Simulation summary

Within r2SCAN+rVV10, Ba3ScTe5 [P63/mcm, hexagonal] is found to have an energy above hull of 0.0 meV/atom, a cohesive energy of 4.43 eV/atom, a states at Fermi level of 0.15 per eV per atom, an unenhanced Sommerfeld coefficient of 3.06 mJ/(mol K²), a density of 5.90 g/cm³ and a formation energy with spin-orbit coupling of -1.823 eV/atom.

Within r2SCAN, BaAu2InSn [P4/nmm, tetragonal] is found to have an energy above hull of 23 meV/atom, a cohesive energy of 3.54 eV/atom, a states at Fermi level of 0.52 per eV per atom, an unenhanced Sommerfeld coefficient of 6.15 mJ/(mol K²), a density of 9.59 g/cm³ and a formation energy with spin-orbit coupling of -0.643 eV/atom.